First-principles data

compound	functional	remark	result
KO(111) covered by LiPd(10-11)	r2SCAN+rVV10	this method failed a lab check: work of separation	work of separation 0.627 J/m²
Mg2Sn(111) covered by HfTe3(001)	r2SCAN+rVV10	this method failed a lab check: work of separation	work of separation 0.763 J/m²
PtS(101) covered by Ta2GaC(0001)	r2SCAN+rVV10	this method failed a lab check: work of separation	work of separation 3.55 J/m²
interface between Ru(0001) and Y2SiO5(−111)	r2SCAN+rVV10	this method failed a lab check: a work of adhesion's change between two substrates	work of separation 1.30 J/m²; work of adhesion (at most twice the metal's surface energy) 1.30 J/m²; contact angle 127 degrees
I-4 Ni3P(110) on F-43m GaP(110)	r2SCAN+rVV10	this method failed a lab check: work of separation	work of separation 1.52 J/m²
LaH2(111) covered by Ta3AlC2(0001)	r2SCAN+rVV10	-	work of separation 2.58 J/m²; shortest distance across 1.87 Å; contact potential 2.52 eV
Xe(111) covered by hexagonal CdSe(0001)A	r2SCAN+rVV10	-	work of separation 0.198 J/m²; shortest distance across 4.18 Å; interface dipole 0.202 eV
Si2N2O(110) covered by 4H SiC(11-20)	r2SCAN+rVV10	-	work of separation 3.49 J/m²; shortest distance across 1.77 Å; interface dipole 0.388 eV
ZnSiAs2(100) covered by MnPt(001)	r2SCAN+rVV10	this method failed a lab check: work of separation	work of separation 2.14 J/m²
CaPdF6(11-20) covered by BaNb4O6(001)	r2SCAN+rVV10	this method failed a lab check: work of separation	work of separation 3.82 J/m²
Sr2Ta2O7(010) covered by SrF2(110)	r2SCAN+rVV10	-	work of separation 1.46 J/m²; shortest distance across 2.48 Å; interface dipole -1.52 eV
TiSi(110) covered by Ni(100)	r2SCAN+rVV10	-	work of separation 4.39 J/m²; shortest distance across 2.22 Å; contact potential 0.931 eV